* hcp Hf in P63/mmc, +2% biaxial strain in the (0001) plane: PBEsol resistivity from phonons at 300 K (in the basal plane) 31.36 μΩ cm, resistivity from phonons at 300 K (along c) 31.54 μΩ cm, electron-phonon coupling constant λ 0.436, electrons' mean free path at 300 K 4.727 nm [experiment: unstrained Hf (P63/mmc): electron–phonon coupling constant = 0.34 (empirical, from tunnelling, Tc and specific heat); unstrained Hf (hexagonal, P63/mmc): resistivity = 32 μΩ cm (single crystal, in the basal plane, 273 K), resistivity = 32.7 μΩ cm (single crystal, along c, 273 K)]